Formula  Symmetry  Case  Method  Result
Lu3Mg2MnS8  R-3m, No. 166  -  r2SCAN  asymmetry parameter of the electric field gradient at Mn 0.00; abs(CQ) for Mn 4.54 MHz; position of the highest-frequency peak in the manganese NQR spectrum 1.36 MHz
AgSbSe2 (silver antimony diselenide)  I41/amd, No. 141  -  r2SCAN  asymmetry parameter of the electric field gradient at Ag 0.00; Vzz at the Se nucleus 18.5 ×10²¹ V/m²; asymmetry parameter of the electric field gradient at Se 0.62
Au2BiCa5  I4/mcm, No. 140  -  r2SCAN  asymmetry parameter of the electric field gradient at Bi 0.00
Li2ZnAt4  I-42m  -  r2SCAN+rVV10  asymmetry parameter of the electric field gradient at At 0.32
FGeLaRh  P4/nmm, No. 129  -  r2SCAN  asymmetry parameter of the electric field gradient at Ge 0.00; abs(CQ) for Ge 6.26 MHz; position of the highest-frequency peak in the germanium NQR spectrum 1.04 MHz; Vzz at the F nucleus 0.93 ×10²¹ V/m²; asymmetry parameter of the electric field gradient at F 0.00
Ag6Cu6S12Sb4Se  I-43m, No. 217  -  r2SCAN  asymmetry parameter of the electric field gradient at S 0.07; abs(CQ) for S 17.5 MHz; position of the highest-frequency peak in the sulfur NQR spectrum 8.76 MHz
Be3Pt4Ta  P4/mmm, No. 123  -  r2SCAN  asymmetry parameter of the electric field gradient at Ta 0.00
Co2InNRu  P4/mmm, No. 123  99Ru Mössbauer resonance  r2SCAN  asymmetry parameter of the electric field gradient at Ru 0.00
vacancy-ordered double perovskite cesium hexachlorotechnetate(IV)  Fm-3m, No. 225  -  r2SCAN+rVV10  asymmetry parameter of the electric field gradient at Cl 0.00; abs(CQ) for Cl 28.8 MHz; position of the highest-frequency peak in the chlorine NQR spectrum 14.4 MHz
Ag4AuO4  I4/m, No. 87  -  r2SCAN  asymmetry parameter of the electric field gradient at Ag 0.70; Vzz at the O nucleus -9.90 ×10²¹ V/m²; asymmetry parameter of the electric field gradient at O 0.73; abs(CQ) for O 6.13 MHz; position of the highest-frequency peak in the oxygen NQR spectrum 1.70 MHz
Pd2Pt2Rh  C2/m, No. 12  -  r2SCAN  asymmetry parameter of the electric field gradient at Rh 0.84; Vzz at the Pd nucleus 1.42 ×10²¹ V/m²; asymmetry parameter of the electric field gradient at Pd 0.85; abs(CQ) for Pd 22.7 MHz; position of the highest-frequency peak in the palladium NQR spectrum 6.16 MHz
LiMnS4Sn  Imma, No. 74  -  r2SCAN  asymmetry parameter of the electric field gradient at Sn 0.26
YRu4As12  Im-3  -  r2SCAN  asymmetry parameter of the electric field gradient at As 0.48; abs(CQ) for As 107 MHz; position of the highest-frequency peak in the arsenic NQR spectrum 55.5 MHz
Ta4GeC2Sb  P-6m2  -  r2SCAN  asymmetry parameter of the electric field gradient at Sb 0.00; abs(CQ) for Sb 120 MHz; position of the highest-frequency peak in the antimony NQR spectrum 36.1 MHz
SrHg2  Imma  -  r2SCAN  asymmetry parameter of the electric field gradient at Sr 0.95; abs(CQ) for Sr 1.48 MHz; position of the highest-frequency peak in the strontium NQR spectrum 0.228 MHz
Ba4CuNb3O12  Im-3m, No. 229  -  r2SCAN  asymmetry parameter of the electric field gradient at Nb 0.00; abs(CQ) for Nb 182 MHz; position of the highest-frequency peak in the niobium NQR spectrum 30.3 MHz
Sc2MgPd4Sn  R-3m  -  r2SCAN  asymmetry parameter of the electric field gradient at Sn 0.00
AgCl6Ir  C2, No. 5  -  r2SCAN+rVV10  asymmetry parameter of the electric field gradient at Ag 0.50
Au2LaY2  P4/mbm, No. 127  -  r2SCAN  asymmetry parameter of the electric field gradient at La 0.00; Vzz at the Y nucleus 7.38 ×10²¹ V/m²; asymmetry parameter of the electric field gradient at Y 0.44
As3BiGa4  P-43m, No. 215  -  r2SCAN+rVV10  asymmetry parameter of the electric field gradient at As 0.00; abs(CQ) for As 24.8 MHz; position of the highest-frequency peak in the arsenic NQR spectrum 12.4 MHz
Pt5SbSi  P4/mmm, No. 123  -  r2SCAN  asymmetry parameter of the electric field gradient at Si 0.00; Vzz at the Sb nucleus 8.31 ×10²¹ V/m²; asymmetry parameter of the electric field gradient at Sb 0.00; abs(CQ) for Sb 109 MHz; position of the highest-frequency peak in the antimony NQR spectrum 32.7 MHz
AuHfInTi  P4mm, No. 99  -  r2SCAN  asymmetry parameter of the electric field gradient at Hf 0.00; Vzz at the Ti nucleus 1.91 ×10²¹ V/m²; asymmetry parameter of the electric field gradient at Ti 0.00
EuRu4Sb12  Im-3, No. 204  -  r2SCAN  asymmetry parameter of the electric field gradient at Sb 0.45; abs(CQ) for Sb 242 MHz; position of the highest-frequency peak in the antimony NQR spectrum 70.1 MHz
AlInY4Zn2  R-3m, No. 166  -  r2SCAN  asymmetry parameter of the electric field gradient at Al 0.00; abs(CQ) for Al 0.150 MHz; position of the highest-frequency peak in the aluminum NQR spectrum 0.045 MHz
Al2Ir2La  P4/nmm, No. 129  -  r2SCAN  asymmetry parameter of the electric field gradient at La 0.00
HfPt2Zn  Pmmn, No. 59  -  r2SCAN  asymmetry parameter of the electric field gradient at Hf 0.32; Vzz at the Zn nucleus 1.43 ×10²¹ V/m²; asymmetry parameter of the electric field gradient at Zn 0.77
HfIn2Li2Pt2Ti  P-4m2, No. 115  -  r2SCAN  asymmetry parameter of the electric field gradient at Ti 0.00; abs(CQ) for Ti 2.63 MHz; position of the highest-frequency peak in the titanium NQR spectrum 0.565 MHz
CaLaN  P3m1, No. 156  -  r2SCAN+rVV10  asymmetry parameter of the electric field gradient at Ca 0.00; asymmetry parameter of the electric field gradient at La 0.00
SmAuGe  P63mc  -  r2SCAN  asymmetry parameter of the electric field gradient at Ge 0.00
In5MgPt3  C2/c, No. 15  -  r2SCAN  asymmetry parameter of the electric field gradient at Mg 0.98; abs(CQ) for Mg 0.662 MHz; position of the highest-frequency peak in the magnesium NQR spectrum 0.176 MHz
F6K2LiV  Fm-3m, No. 225  -  r2SCAN+U  asymmetry parameter of the electric field gradient at V 0.00; abs(CQ) for V 10.7 MHz; position of the highest-frequency peak in the vanadium NQR spectrum 2.29 MHz; Vzz at the F nucleus 6.17 ×10²¹ V/m²; asymmetry parameter of the electric field gradient at F 0.33
Bi4GaIn3  P-43m, No. 215  -  r2SCAN+rVV10  asymmetry parameter of the electric field gradient at Bi 0.00; abs(CQ) for Bi 364 MHz; position of the highest-frequency peak in the bismuth NQR spectrum 60.7 MHz